Calculated properties

According to r²SCAN+rVV10, Ca4TeSe3 (P2/c) (remark: without LO-TO splitting) has a highest-frequency Γ mode without LO–TO splitting of 253 1/cm.

According to r²SCAN+U, MnAl2AsO8 (Cmmm) (remark: without LO-TO splitting) has a highest-frequency Γ mode without LO–TO splitting of 807 1/cm.

According to DFT-HSE06, α′-Ag3In (Pm-3m) (+3.38% shear strain between [001] and [110]) (remark: without LO-TO splitting) has a highest-frequency Γ mode without LO–TO splitting of 148 1/cm.

According to DFT-r2SCAN, ScRhPdCd (F-43m) (on the lattice of ScRhNiCd) (remark: without LO-TO splitting) has a highest-frequency Γ mode without LO–TO splitting of 237 1/cm.